Computed values

CrSeF (I4/m) by PBE -> volume of the conventional unit cell (Z = 8) 430.3 Å³, volume per atom 17.93 Å³
AuSnSb (F-43m) by HSE06 -> volume of the conventional unit cell 312.3 Å³, number of atoms in the cell 12
CaSrRbNF₂ (P3m1) by r2SCAN -> volume of the conventional unit cell (Z = 1) 110.8 Å³
CsLiY₂Te₄ (cesium lithium yttrium telluride) (Cmcm) by r2SCAN+rVV10 -> volume of the conventional unit cell (32 atoms) 1080 Å³
TaNb3N4 (C2) by rSCAN -> volume of the conventional unit cell 175.8 Å³, number of formula units Z 2
WNbSi₂ (tungsten niobium silicide) (P4mm) by r2SCAN -> volume of the conventional unit cell (Z = 1) 59.02 Å³, volume per atom 14.76 Å³
Na₂GaF₅ (sodium gallium fluoride) (C2/m) by PBEsol (remark: doubtful: it relaxed to a cell whose proportions differ from the given one's by over 8%) -> volume of the conventional unit cell (16 atoms) 211.1 Å³
Nb₂TaTe₆H₃ (Cm) by SevenNet-0+D3(BJ) (machine-learned potential) -> volume of the conventional unit cell (24 atoms) 474.4 Å³